DFT results

We ran a learned potential (on structures that it relaxed and DFT didn't) on Sc3VO6 (Ia-3, #206) (ion: Cu, by: interstitial, directions: 1) and found that its lowest barrier to long-range interstitial Cu migration from a machine-learned interatomic potential is 0.263 eV.